{"formula": "Rh5HgSn6", "sg": "P4/mmm", "xc": "r2SCAN", "density [g/cm³]": 10.48, "energy above competing phases [meV/atom]": 191, "cohesive energy [eV/atom]": 4.17, "states at Fermi level [per eV per atom]": 0.54}
{"formula": "RuOs2", "sg": "Cmcm", "xc": "r2SCAN", "density [g/cm³]": 19.26, "energy above competing phases [meV/atom]": -2, "cohesive energy [eV/atom]": 7.52, "states at Fermi level [per eV per atom]": 0.64}
{"formula": "Ga2RuO6", "sg": "Pmc21", "xc": "r2SCAN", "density [g/cm³]": 5.48, "energy above competing phases [meV/atom]": 74, "cohesive energy [eV/atom]": 4.71}
{"formula": "Y6N5", "sg": "C2/m", "xc": "r2SCAN", "density [g/cm³]": 5.61, "energy above competing phases [meV/atom]": 10, "cohesive energy [eV/atom]": 6.20, "states at Fermi level [per eV per atom]": 0.19}